DFT results

SrCaCrNbO6 in Pc / r²SCAN+U and HSE06 (remark: signs depend on the cell's orientation) / piezoelectric constant d31 -0.2 pC/N / piezoelectric constant d32 0.1 pC/N / piezoelectric constant d33 0.1 pC/N / piezoelectric constant d35 -0.1 pC/N